First-principles data

Crystal, Space group, Method, Remark, Result
Bi2Sn3Te6 (bismuth tin telluride), R-3m, HSEsol, -, "conventional cell volume (hexagonal axes, Z = 3) 1066 Å³"
Zr-Cr-Co compound ZrCrCo, Amm2, DFT-r2SCAN, -, volume of the unit cell (Z = 8) 364.6 Å³
Cs5Sr2BiSb2 (cesium strontium bismuth antimonide), I4mm, DFT-PBE, -, unit-cell volume (20 atoms) 1015 Å³
Zn2SeTe, Cm, DFT (LDA), -, volume of the unit cell 196.5 Å³; number of formula units Z 2
UO2(SO4) (uranyl sulfate), P-1, r²SCAN+rVV10, -, unit cell volume (Z = 4) 471.4 Å³
Nb-Ru-Mg compound NbRu2Mg, Fm-3m, DFT-HSE06, -, volume of the conventional unit cell 238.0 Å³; number of formula units Z 4
NbTi3Si4 (niobium titanium silicide), Pmmm, PET-OMat-S (machine-learned potential), -, cell volume V 120.5 Å³; number of formula units Z 1; volume per atom 15.07 Å³
CoMoF6, R-3, PET-OMat-S (machine-learned potential), not the ground state, "cell volume (hexagonal axes, Z = 3) 347.4 Å³"
Re2S2Se4W, Cm, PET-OMat-S+D3(BJ) (machine-learned potential), -, unit cell volume (18 atoms) 344.5 Å³
Mg-Cu compound Mg2Cu, P4/mmm, EAM (force field), -, conventional cell volume (3 atoms) 69.44 Å³
thortveitite-type magnesium pyrophosphate, -, MACE-MPA-0 (machine-learned potential), -, conventional cell volume 242.0 Å³; number of formula units Z 2
C3Ge5, R3m, DFT-PBEsol, -, "unit-cell volume (hexagonal axes, Z = 3) 358.0 Å³"
Ca-Cu-Bi compound CaCuBi, P-62m, DFT-PBEsol, -, conventional cell volume 205.0 Å³; number of formula units Z 3
LaNiRuGe2 (lanthanum nickel ruthenium germanide), F222, DFT-HSE06, -, unit cell volume 357.7 Å³; number of formula units Z 4
ZrTiHf2O8, C222, DFT-r2SCAN, -, unit cell volume 322.5 Å³; number of atoms in the cell 24
MnRhAs2 (manganese rhodium arsenide), P-3m1, DFT-r2SCAN, -, unit cell volume (Z = 1) 68.24 Å³; volume per atom 17.06 Å³
Na9Ta2VTe12 (sodium tantalum vanadium telluride), P3m1, PET-MAD-S 1.6 (machine-learned potential), -, volume of the conventional unit cell (24 atoms) 753.3 Å³; volume per atom 31.39 Å³
Na2Ba2Ir2O9 (sodium barium iridium oxide), P-3m1, DFT-r2SCAN, -, volume of the conventional unit cell 199.9 Å³; number of atoms in the cell 15
RhGe (rhodium germanide), Pnma, DFT-PBEsol, -, unit cell volume (Z = 4) 118.6 Å³; volume per atom 14.83 Å³
CaPdAl6, P4/mmm, PET-OMAD-S (machine-learned potential), -, unit-cell volume (8 atoms) 152.8 Å³
CuSn4, Ccce, CHGNet 0.3.0 (machine-learned potential), -, cell volume (Z = 4) 495.2 Å³
LaScOSe2, P4/nmm, DFT-r2SCAN, -, unit cell volume (Z = 2) 223.8 Å³
Ti2TcAl, Cmcm, DFT-r2SCAN, -, unit-cell volume 246.4 Å³; number of formula units Z 4
FO2Pd, C222_1, MS-PBEl, -, cell volume V (16 atoms) 192.4 Å³
AcCF2Y, P3m1, r²SCAN+rVV10, -, cell volume 86.60 Å³; number of formula units Z 1; volume per atom 17.32 Å³
Sr3CaO4 (strontium calcium oxide), Pm-3m, DFT-r2SCAN, -, unit-cell volume (8 atoms) 131.2 Å³; volume per atom 16.40 Å³
beta-strontium bromide, -, rVV10, -, volume of the unit cell (Z = 4) 405.1 Å³
La2IrAuC, P4/mmm, DFT-r2SCAN, -, unit cell volume 111.6 Å³; number of formula units Z 1; volume per atom 22.33 Å³
ZrNbC2, R-3m, DFT-PBEsol, -, volume of the unit cell (hexagonal axes) 141.5 Å³; number of atoms in the cell 12
Al6As2PSb3, P3m1, DFT-PBEsol, -, volume of the unit cell (Z = 1) 306.9 Å³
Rb2NaAlCl6 (rubidium sodium aluminum chloride), Fm-3m, DFT-PBEsol, -, conventional cell volume (Z = 4) 1017 Å³
CsKS (cesium potassium sulfide), P4_2/mmc, GAM, -, unit cell volume (Z = 2) 253.8 Å³; volume per atom 42.30 Å³